{"compound": "Ti2Sn3O10", "space_group": "Pca2_1, No. 29", "method": "DFT-r2SCAN", "magnetic moment [μB per formula unit]": 0.00}
{"compound": "PtMn3B2", "space_group": "Fmm2, No. 42", "method": "optB86b-vdW", "remark": "another spin order may be lower", "magnetic moment [μB per formula unit]": 6.45}
{"compound": "Hf2FeIn", "space_group": "P4/mmm, No. 123", "method": "OFR2", "magnetic moment [μB per formula unit]": 0.80}
{"compound": "SrBe(OH)4", "space_group": "C2", "method": "r2SCAN+rVV10", "magnetic moment [μB per formula unit]": 0.00}
{"compound": "Th3Mo2Os5", "space_group": "P-6m2, No. 187", "method": "DFT-r2SCAN", "magnetic moment [μB per formula unit]": 0.00}
{"compound": "Y2UN3", "space_group": "Immm", "method": "DFT-r2SCAN", "magnetic moment [μB per formula unit]": 0.00}
{"compound": "Mo3Mn", "space_group": "Cmmm, No. 65", "method": "AM05", "remark": "other calculations of this phase find no net moment", "magnetic moment [μB per formula unit]": 1.60}
{"compound": "PrZnGa3", "space_group": "I-4m2, No. 119", "method": "DFT-r2SCAN", "remark": "4f moments left out", "magnetic moment [μB per formula unit]": 0.00}
{"compound": "Sc2SiTe", "space_group": "R-3m, No. 166", "method": "r2SCAN+rVV10", "magnetic moment [μB per formula unit]": 0.00}
{"compound": "Na2Cu2PuTe4", "space_group": "C2/m", "method": "r2SCAN+rVV10", "magnetic moment [μB per formula unit]": 0.00}
{"compound": "O3-type NaCrO2", "method": "rSCAN", "remark": "not the ground state", "magnetic moment [μB per formula unit]": 3.0}
{"compound": "Fe2CoPd", "space_group": "Pmmm, No. 47", "method": "DFT-PBEsol", "remark": "another spin order may be lower", "magnetic moment [μB per formula unit]": 7.34}
{"compound": "Zn5NiV4O16", "space_group": "C2/m, No. 12", "method": "DFT-r2SCAN", "remark": "another spin order may be lower", "magnetic moment [μB per formula unit]": 2.00}
{"compound": "Rb2AgCrI6", "space_group": "P-3m1, No. 164", "method": "DFT-PBEsol", "remark": "another spin order may be lower", "magnetic moment [μB per formula unit]": 3.0}
{"compound": "Ca2DyS3", "space_group": "P-3m1, No. 164", "method": "DFT-r2SCAN", "remark": "another spin order may be lower", "magnetic moment [μB per formula unit]": 4.41}
{"compound": "ReRh5Ni2", "space_group": "I4/mmm, No. 139", "method": "DFT-r2SCAN", "remark": "another spin order may be lower", "magnetic moment [μB per formula unit]": 1.76}